Computed values

* Na2MnCl4 (Pbam): r2SCAN+rVV10 unit-cell volume 307.3 Å³, number of atoms in the cell 14